{"compound": "ScMgPd2", "space_group": "Fm-3m", "method": "DFT-r2SCAN", "total magnetic moment per atom [Bohr magnetons per atom]": 0.00}
{"compound": "B2PSb", "space_group": "R3m", "system": "+3% biaxial strain in the (0001) plane", "method": "DFT-PBEsol", "remark": "without LO-TO splitting", "highest phonon wavenumber at q = 0 (without LO–TO splitting) [1/cm]": 743}